Computed values

At the r2SCAN meta-GGA level, the (001) surface of YThSi2 (Pmma) (remark: on the Th side of (001), next to Si and Th) shows a barrier to splitting adsorbed N2 in r2SCAN of 0.11 eV and an energy of N2's fragments side by side in r2SCAN of -3.32 eV.